Cu1 Ga2 In1 La1 (Imm2); r2SCAN; elastic stiffness C44: 46.5 GPa; elastic stiffness C55: 62.0 GPa; elastic stiffness C66: 51.6 GPa
Cu1 Sc3 Zn1 (Cmcm); r2SCAN; mean atomic volume: 19.2 Å3/atom
AlP (P42/mnm); r2SCAN; isochoric specific heat capacity (298 K): 0.709 J/g·K
Fe1 Nb1 Ta1 (I4mm); r2SCAN; Fermi-level DOS including spin-orbit effects: 0.45 per eV per atom; cohesive energy with SOC: 6.15 eV atom⁻¹
Mg4IrCuIn2 (P-6m2); r2SCAN; ΔHf: -0.25 eV atom⁻¹
C10H10N2O6 (P21/c); HSE06; calculated band gap Eg: 2.57 eV
C10H10Br2O2 (Cc); HSE06; calculated band gap Eg: 2.68 eV
Br2 Cl1 In1 (C2); r2SCAN+rVV10; conduction-band effective mass: 0.46 m₀